First-principles data

Compound, Symmetry, Functional, Remark, Result
hexagonal Au1 Ca1 P1, "P63/mmc, hexagonal", r2SCAN, -, unit cell volume (12 atoms) 249.8 Å³; volume per atom 20.82 Å³
orthorhombic Au1 Cs1 Cu1 Te2, "Cmme, orthorhombic", HSE06, doubtful: it relaxed to a cell whose proportions differ from the given one's by over 8%, cell volume V 680.9 Å³; number of formula units Z 4
trigonal Te, P3121, PET-OMAD-S+D3(BJ) (machine-learned potential), doubtful, unit cell volume 89.18 Å³; number of atoms in the cell 3
tetragonal Lu1 Mg3 Y2, "P4/mmm, tetragonal", r2SCAN, -, cell volume V (6 atoms) 162.4 Å³; volume per atom 27.07 Å³
tetragonal Ru1 Zn2 Zr1, "P4/mmm, tetragonal", PET-OMat-S (machine-learned potential), -, unit cell volume (4 atoms) 64.47 Å³; volume per atom 16.12 Å³
Cs2SrSn2SeS3, Cm, PBEsol, -, cell volume V 572.1 Å³; number of formula units Z 2
rhombohedral Ba1 F6 Se1, "R-3m, rhombohedral", r²SCAN+rVV10, -, "volume of the conventional unit cell (hexagonal axes, Z = 3) 349.9 Å³"
tetragonal ordered Mg0.5Zn0.5Cu3, "P4/mmm, tetragonal", LDA, -, cell volume V (8 atoms) 93.51 Å³; volume per atom 11.69 Å³
Cs2KBr3, P-3m1, r2SCAN, -, unit cell volume 265.9 Å³; number of formula units Z 1
Hf2AlC, R-3m, r2SCAN, -, "volume of the conventional unit cell (hexagonal axes, Z = 3) 198.2 Å³"
Na3ClBr2, P-3m1, SCAN+rVV10, -, cell volume (6 atoms) 143.2 Å³
monoclinic Au1 Pd1 Pt4, "P2/m, monoclinic", r2SCAN, -, unit cell volume (6 atoms) 93.33 Å³
tetragonal Au1 Li1 O4 Sr2, "P4/mmm, tetragonal", PBEsol, -, volume of the conventional unit cell 109.3 Å³; number of formula units Z 1
TaW3Ir2, Cmmm, MACE-MPA-0 (machine-learned potential), -, unit-cell volume (12 atoms) 189.7 Å³; volume per atom 15.81 Å³
cubic N1 Ti3 Zr1, "Pm-3m, cubic", r2SCAN, -, volume of the conventional unit cell (Z = 1) 76.15 Å³
trigonal Ca1 Cd2 Sb2, "P-3m1, trigonal", r²SCAN+rVV10, -, unit cell volume 142.1 Å³; number of formula units Z 1; volume per atom 28.42 Å³